Calculated properties

## wurtzite InAs (No. 186)
r2SCAN results
unit cell volume: 114.0 Å³
number of formula units Z: 2
volume per atom: 28.50 Å³

## Ti<sub>3</sub>Pt<sub>3</sub>Ga<sub>2</sub>B (No. 38)
PBEsol results
unit cell volume (18 atoms): 254.8 Å³

## PbIn<sub>3</sub>F<sub>5</sub> (No. 155)
optB86b-vdW results
unit cell volume (hexagonal axes, Z = 3): 478.2 Å³

## BaCuSbF (No. 129)
PBE results
unit cell volume (Z = 2): 186.3 Å³

## LiPd<sub>2</sub>Au<sub>9</sub> (No. 164)
OFR2 results
unit cell volume: 196.1 Å³
number of atoms in the cell: 12

## Ca<sub>2</sub>AgBiS<sub>4</sub> (No. 10)
PBEsol results
unit cell volume: 177.2 Å³
number of formula units Z: 1

## tetragonal Dy<sub>2</sub>Ge<sub>2</sub>O<sub>7</sub>
PBEsol results
unit cell volume (44 atoms): 571.6 Å³

## TiNbCo2Cu (Cmmm)
PBEsol results
unit cell volume: 264.4 Å³
number of formula units Z: 4
volume per atom: 13.22 Å³

## WO<sub>2</sub>Br (No. 123)
PW91 results
unit cell volume (4 atoms): 76.55 Å³

## ordered Hf<sub>1.5</sub>Zr<sub>0.5</sub>NbAl (No. 187)
r2SCAN results
unit cell volume: 467.5 Å³
number of atoms in the cell: 24

## K2Sn2AsSb (P3m1)
MACE-MPA-0+D3(BJ) (machine-learned potential) results
unit cell volume (6 atoms): 190.6 Å³

## IrSeI (No. 12)
r²SCAN+D4 results
unit cell volume: 307.1 Å³
number of formula units Z: 4

## Ti2Ru3In (P4/mmm)
HISS+SOC results
unit cell volume (6 atoms): 88.76 Å³

## Li<sub>2</sub>Ti<sub>2</sub>O<sub>5</sub> (No. 12)
r2SCAN results
unit cell volume (18 atoms): 226.8 Å³

## KCeSiSe4 (P21)
r²SCAN+rVV10 results
unit cell volume: 398.9 Å³
number of formula units Z: 2

## VNi<sub>3</sub> (No. 194)
HSE06 results
remark: doubtful: a missing or small moment may come from starting with too little spin, or none
unit cell volume (Z = 2): 86.28 Å³
volume per atom: 10.79 Å³

## Y<sub>3</sub>ScB<sub>8</sub> (No. 191)
PBEsol results
unit cell volume (Z = 1): 136.2 Å³

## ordered Hf<sub>0.5</sub>Ti<sub>0.5</sub>N (No. 166)
r2SCAN results
unit cell volume (hexagonal axes, 12 atoms): 127.3 Å³
volume per atom: 10.61 Å³

## TiBiFe2O6 (R3)
WC results
remark: not the ground state
unit cell volume (hexagonal axes): 347.8 Å³
number of formula units Z: 3

## KAu<sub>3</sub>S<sub>2</sub> (No. 164)
r2SCAN results
unit cell volume (6 atoms): 162.4 Å³

## scheelite-type TlTcO<sub>4</sub>
r²SCAN+rVV10 results
unit cell volume: 412.3 Å³
number of atoms in the cell: 24

## SrMnTeO<sub>6</sub> (No. 149)
PBEsol results
unit cell volume: 120.3 Å³
number of formula units Z: 1

## LaAgCuZn3 (Amm2)
HSE06 results
unit cell volume: 223.6 Å³
number of atoms in the cell: 12
volume per atom: 18.63 Å³

## InBr (Cmcm)
r²SCAN+rVV10 results
unit cell volume: 250.2 Å³
number of formula units Z: 4
volume per atom: 31.27 Å³